Computed values

We ran r²SCAN on Sc₃NiZn₂ in P-3m1, trigonal and found that its volume of the unit cell is 105.0 Å³ and its number of atoms in the cell is 6.

When ZrPd₈ in I4/mmm, tetragonal is calculated with EAM (force field), the unit cell volume (18 atoms) is 283.1 Å³.

When WC-type HfS in P-6m2 is calculated with GGA-PBEsol, the unit-cell volume (Z = 1) is 33.28 Å³ and the volume per atom is 16.64 Å³.

When Sr₂VCl₆ in P321, trigonal is calculated with r²SCAN, the unit cell volume is 777.9 Å³ and the number of formula units Z is 3.

When ilmenite-type LiAsO₃ is calculated with HSE, the unit cell volume (hexagonal axes, Z = 6) is 285.9 Å³.

When K₃AlGa₂O₆ in C2/m, monoclinic is calculated with MACE-MPA-0 (machine-learned potential), the unit cell volume (Z = 2) is 292.5 Å³ and the volume per atom is 12.19 Å³.

We ran r²SCAN on La₃In₃ZrTe₈ in R-3m, rhombohedral and found that its volume of the conventional unit cell (hexagonal axes) is 1704 Å³ and its number of atoms in the cell is 45.

We ran r²SCAN on Cu₃Pt₃NiSn in Amm2, orthorhombic and found that its volume of the unit cell is 223.9 Å³ and its number of atoms in the cell is 16.

When TaRuIrAl in Pmmm, orthorhombic is calculated with HSE, the unit cell volume is 58.78 Å³ and the number of formula units Z is 1.

When GaAl₂P₂Sb in I-4m2, tetragonal is calculated with SCAN, the unit cell volume (12 atoms) is 277.2 Å³ and the volume per atom is 23.10 Å³.

When BaSrAg₄ in Immm, orthorhombic is calculated with r²SCAN, the unit cell volume (12 atoms) is 338.6 Å³.

When chalcopyrite CuAlSe₂ in I-42d, tetragonal is calculated with SevenNet-0 (machine-learned potential), the unit cell volume is 355.9 Å³ and the number of formula units Z is 4.

When SrRuO₃ in Imma, orthorhombic is calculated with MACE-MPA-0 (machine-learned potential), the volume of the unit cell (20 atoms) is 251.1 Å³.

When Sr₂AlIn in Cm, monoclinic is calculated with GGA-PBEsol, the unit cell volume is 300.3 Å³, the number of formula units Z is 2 and the volume per atom is 37.54 Å³.

When LuPd₂Au in P4/mmm, tetragonal is calculated with r²SCAN, the volume of the unit cell (4 atoms) is 68.72 Å³.

When K₄TiCO₆ in C2, monoclinic is calculated with GGA-PBEsol, the volume of the conventional unit cell is 391.9 Å³, the number of atoms in the cell is 24 and the volume per atom is 16.33 Å³.